Computed values

* trigonal ScTiN in No. 156, in the unit cell of ScZrN: PBEsol+DMFT largest persistent d-electron local moment in the paramagnet 0.146 Bohr magnetons, largest unscreened (instantaneous) d-shell local moment 1.515 Bohr magnetons, m*/m_band 1.123
* tetragonal CaFeNiAs2 in No. 119, (100) slab, 7.9 Å thin film: PBEsol+DMFT (remark: not the ground state) largest persistent d-electron local moment in the paramagnet 2.081 Bohr magnetons, largest unscreened (instantaneous) d-shell local moment 2.412 Bohr magnetons
* tetragonal Sr2CuO2Cl2 in No. 139: PBEsol+DMFT largest persistent d-electron local moment in the paramagnet 0.811 Bohr magnetons, largest unscreened (instantaneous) d-shell local moment 0.922 Bohr magnetons
* corundum-type V2O3 in R-3c: PBEsol+DMFT largest persistent d-electron local moment in the paramagnet 1.623 Bohr magnetons, largest unscreened (instantaneous) d-shell local moment 2.060 Bohr magnetons